Crystal & Symmetry & Method & RI at 589 nm (incl. excitons) & experimental value \\
\hline
monoclinic Al$_{3}$SiCN$_{3}$ & #6 & HSE06+BSE & 2.275 & - \\
zincblende boron phosphide & #216 & HSE06+BSE & 3.223 & refractive index 3 (at 632.8 nm, 298 K, Brewster angle) \\